First-principles data

According to r²SCAN, S incorporated on the C sublattice in cubic Cr₂₃C₆ (chromium carbide) (Fm3̄m, cubic) (1 out of 6) has a ΔE_sub of 0.46 eV.
According to r²SCAN, P substituting for O (4-fold site) in La4Ti3O12 (R-3) (1 in 24) has a ΔE_sub of 6.76 eV.
At the optB86b-vdW level, Ni incorporated on the Si sublattice in fluorite-type CoSi₂ (Fm3̄m, cubic) (1 out of 32) (remark: doubtful: it includes the strain energy of another functional's geometry) shows a ΔE_sub of 1.13 eV.
At the optB88-vdW level, Ir incorporated on the Ru sublattice in orthorhombic TaRuP (tantalum ruthenium phosphide) (Pnma, orthorhombic) (1 out of 8) (remark: doubtful: it includes the strain energy of another functional's geometry) shows a ΔE_sub of 0.18 eV.
According to r2SCAN+SOC, Ru incorporated on the Au sublattice in A15 Ta₃Au (Pm3̄n, cubic) (1 out of 8) (remark: doubtful: it includes the strain energy of another functional's geometry) has a ΔE_sub of -1.10 eV.
According to MACE-MPA-0 (machine-learned potential), Ge substituting for Sb (site 4 of 7) in InGa5AlSb7 (Cm) (1 in 21) has a ΔE_sub of 0.51 eV.
According to vdW-DF-cx, Y incorporated on the Ca sublattice (next to 3 Ag, 6 P and 3 Zn) in trigonal Ca₃Ag₂Zn₂P₄ (calcium silver zinc phosphide) (P3̄m1, trigonal) (1 out of 9) (remark: doubtful: it includes the strain energy of another functional's geometry) has a ΔE_sub of 0.21 eV.
At the HSE level, Bi incorporated on the Sb sublattice in trigonal Hf₆IrSb₂ (hafnium iridium antimonide) (P31m, trigonal) (1 out of 6) shows a ΔE_sub of 1.05 eV.
At the HSE level, Li incorporated on the Nb sublattice in tetragonal intermetallic NbRh (P4/mmm, tetragonal) (1 out of 16) (remark: doubtful) shows a ΔE_sub of 0.66 eV.
At the r²SCAN level, Mn incorporated on the Al sublattice (site 1 of 2) in D022 TiAl₃ (I4/mmm, tetragonal) (1 out of 27) shows a ΔE_sub of 0.85 eV.
According to MACE-MPA-0 (machine-learned potential), Se substituting for S in MnNi3S4 (P-43m) (1 in 16) has a ΔE_sub of 0.32 eV.
At the r2SCAN+D3(BJ)-ATM level, Sn incorporated on the As sublattice (site 3 of 3) in trigonal Al₆P₂As₃Sb (P3m1, trigonal) (1 out of 9) shows a ΔE_sub of 2.54 eV.
At the HSE level, Zr incorporated on the W sublattice in D019 WIr₃ (1 out of 6) shows a ΔE_sub of -2.26 eV.
According to GGA-PBEsol, Hf incorporated on the Mg sublattice in B1 MgSe (1 out of 16) (remark: doubtful) has a ΔE_sub of 2.06 eV.
At the vdW-DF2 level, Br incorporated on the Cl sublattice in trigonal Na₃InCl₆ (1 out of 24) (remark: doubtful: it includes the strain energy of another functional's geometry) shows a ΔE_sub of 0.43 eV.
At the r2SCAN+SOC level, Au incorporated on the Sc sublattice in trigonal Sc₂C (scandium carbide) (P3̄m1, trigonal) (1 out of 18) (remark: doubtful: it includes the strain energy of another functional's geometry) shows a ΔE_sub of 1.18 eV.
According to PET-OMat-S (machine-learned potential), Al incorporated on the Mg sublattice (8-fold site) in tetragonal intermetallic Mg₄Sc₅Au (P4/mmm, tetragonal) (1 out of 16) has a ΔE_sub of -0.96 eV.
At the LAK level, Se incorporated on the S sublattice in orthorhombic BH₃S (Pmc2₁, orthorhombic) (1 out of 12) (remark: doubtful: it includes the strain energy of another functional's geometry) shows a ΔE_sub of 0.70 eV.
At the r2SCAN+rVV10 level, F incorporated on the O sublattice in cubic K₂Pb₂O₃ (potassium lead oxide) (I2₁3, cubic) (1 out of 12) shows a ΔE_sub of -0.68 eV.
According to r²SCAN, Au incorporated on the Cu sublattice (3-fold site) in triclinic Ba₃Cu₄Sb₄ (barium copper antimonide) (P1̄, triclinic) (1 out of 12) has a ΔE_sub of -0.61 eV.
At the HSE level, Pb incorporated on the Bi sublattice in triclinic BaCuBiTe₃ (barium copper bismuth telluride) (P1̄, triclinic) (1 out of 6) (remark: doubtful: it includes the strain energy of another functional's geometry) shows a ΔE_sub of 0.03 eV.
At the PBEsol+D3 level, Te substituting for P (8-fold site) in Sr2HgP2 (Cmc21) (1 in 12) (remark: doubtful: it includes the strain energy of another functional's geometry) shows a ΔE_sub of 0.16 eV.
According to GGA-PBEsol, H incorporated on the O sublattice in geikielite (MgTiO₃) (1 out of 24) has a ΔE_sub of 5.05 eV.
At the r2SCAN+SOC level, W incorporated on the Ta sublattice in rhombohedral intermetallic Ta₂CoAl₃ (R3̄m, rhombohedral) (1 out of 8) shows a ΔE_sub of 0.47 eV.
At the r²SCAN level, Cu incorporated on the Ag sublattice (3-fold site) in trigonal Ag₅Bi₂O₆ (silver bismuth oxide) (P3̄1m, trigonal) (1 out of 15) shows a ΔE_sub of -0.29 eV.
At the GGA-PBEsol level, Sb incorporated on the Te sublattice in trigonal Ca₂TeCl₂ (P3̄m1, trigonal) (1 out of 6) shows a ΔE_sub of 2.37 eV.
At the vdW-DF-C09 level, S substituting for B in YIr3B2 (P6/mmm) (1 in 12) (remark: doubtful: it includes the strain energy of another functional's geometry) shows a ΔE_sub of 1.06 eV.
According to BEEF-vdW, Ni substituting for Pd (site 1 of 3) in Pd3CuSe6 (R3) (1 in 12) has a ΔE_sub of 0.04 eV.
At the BEEF-vdW level, Ti substituting for Sc in Y4ScAs5 (I4/m) (1 in 4) (remark: doubtful: it includes the strain energy of another functional's geometry) shows a ΔE_sub of 1.52 eV.
According to r2SCAN+rVV10, S substituting for Cl in Rb2GeCl4Br2 (I4/mmm) (1 in 16) has a ΔE_sub of 3.09 eV.
According to r2SCAN+rVV10, Ag incorporated on the Zn sublattice in hexagonal ZnTe (P6₃mc, hexagonal) (1 out of 18) has a ΔE_sub of 1.46 eV.
According to DFT-LDA, Co incorporated on the Fe sublattice in rhombohedral FeZnSn₂O₆ (iron zinc tin oxide) (R3, rhombohedral) (1 out of 4) (remark: doubtful: it includes the strain energy of another functional's geometry) has a ΔE_sub of 0.87 eV.